DFT results

[r2SCAN] LuMn4Cu3O12 (Im-3): volume of the unit cell = 380.2 Å³, number of formula units Z = 2, volume per atom = 9.505 Å³
[MACE-MPA-0 (machine-learned potential)] ZrPtSi2 (Pmma): cell volume V = 132.3 Å³, number of formula units Z = 2, volume per atom = 16.53 Å³
[r2SCAN] Hg3CrO4S2 (P2_1/c): volume of the conventional unit cell (40 atoms) = 749.6 Å³, volume per atom = 18.74 Å³
[r2SCAN] Zn2P2O7 (P2_1/c): unit cell volume (44 atoms) = 481.8 Å³